{"compound": "SmRhP", "space_group": "I41md", "method": "DFT (r2SCAN)", "unit cell volume (Z = 4) [Å³]": 230.5}
{"compound": "V4FeIr5", "space_group": "P4/mmm", "method": "MACE-MPA-0 (machine-learned potential)", "unit cell volume [Å³]": 138.0, "number of formula units Z": 1}
{"compound": "C6H12CaO14P2", "space_group": "P-1", "method": "r2SCAN+rVV10", "unit cell volume [Å³]": 337.4, "number of formula units Z": 1, "volume per atom [Å³]": 9.640}
{"compound": "Cs2PbGeBr6", "space_group": "P4/mmm", "method": "PET-OMat-S (machine-learned potential)", "unit cell volume [Å³]": 396.0, "number of atoms in the cell": 10, "volume per atom [Å³]": 39.60}
{"compound": "Sr7CrTi6Ir2O24", "space_group": "Cm", "method": "hybrid DFT (HSE06)", "unit cell volume (Z = 2) [Å³]": 954.4}
{"compound": "GaAuNb4C2", "space_group": "P-6m2", "method": "PET-MAD-S 1.6 (machine-learned potential)", "unit cell volume (8 atoms) [Å³]": 117.3}
{"compound": "Ag5Pd", "space_group": "Immm", "method": "DFT (r2SCAN)", "unit cell volume (Z = 2) [Å³]": 205.9, "volume per atom [Å³]": 17.16}
{"compound": "Hf2ZrO", "space_group": "Cmmm", "method": "DFT (r2SCAN)", "unit cell volume (8 atoms) [Å³]": 138.6}
{"compound": "AuSb", "space_group": "Fm-3m", "method": "DFT (LDA)", "unit cell volume [Å³]": 177.3, "number of atoms in the cell": 8, "volume per atom [Å³]": 22.16}
{"compound": "WC-type NbN", "space_group": "P-6m2", "method": "DFT (PBE)", "unit cell volume (Z = 1) [Å³]": 21.73}
{"compound": "Cu2Nb", "space_group": "Immm", "method": "PET-OMat-S (machine-learned potential)", "remark": "doubtful: it relaxed to a cell whose proportions differ from the given one's by over 8%", "unit cell volume [Å³]": 84.15, "number of formula units Z": 2}
{"compound": "IrRh4Mg", "space_group": "C2/m", "method": "DFT (r2SCAN)", "unit cell volume (Z = 2) [Å³]": 169.8, "volume per atom [Å³]": 14.15}
{"compound": "Ra9Pr4W11O48", "space_group": "P-4", "method": "DFT (r2SCAN)", "unit cell volume [Å³]": 1225, "number of formula units Z": 1}
{"compound": "α-ThSi2-type LaSi2", "method": "DFT (PBEsol)", "unit cell volume [Å³]": 251.9, "number of atoms in the cell": 12}
{"compound": "PdMn2Hf3", "space_group": "P4/mmm", "method": "SevenNet-l3i5 (machine-learned potential)", "unit cell volume (Z = 1) [Å³]": 100.8}
{"compound": "Fe2PdCo3", "space_group": "P3m1", "method": "MACE-MPA-0 (machine-learned potential)", "unit cell volume [Å³]": 74.04, "number of formula units Z": 1, "volume per atom [Å³]": 12.34}
{"compound": "TeCl", "space_group": "C2/m", "method": "r2SCAN+D3(BJ)-ATM", "unit cell volume [Å³]": 478.3, "number of atoms in the cell": 16}
{"compound": "Ba2HgSn", "space_group": "Fm-3m", "method": "DFT (r2SCAN)", "unit cell volume [Å³]": 602.4, "number of atoms in the cell": 16}
{"compound": "PbHg3STe3", "space_group": "R3m", "method": "DFT (r2SCAN)", "unit cell volume (hexagonal axes, 24 atoms) [Å³]": 854.6}
{"compound": "AgCs5Te3", "space_group": "P-62m", "method": "DFT (r2SCAN)", "unit cell volume (Z = 1) [Å³]": 495.8, "volume per atom [Å³]": 55.09}
{"compound": "hcp Ag", "space_group": "P63/mmc", "method": "DFT (PBE)", "unit cell volume [Å³]": 35.79, "number of atoms in the cell": 2}
{"compound": "Al4RuSc5", "space_group": "P4/mmm", "method": "DFT (r2SCAN)", "unit cell volume (Z = 1) [Å³]": 186.1}
{"compound": "InBiO3", "space_group": "Pnma", "method": "SevenNet-0 (machine-learned potential)", "unit cell volume [Å³]": 285.1, "number of atoms in the cell": 20}
{"compound": "RuCr2MnO8", "space_group": "Cmmm", "method": "r2SCAN+U", "unit cell volume [Å³]": 234.7, "number of atoms in the cell": 24, "volume per atom [Å³]": 9.780}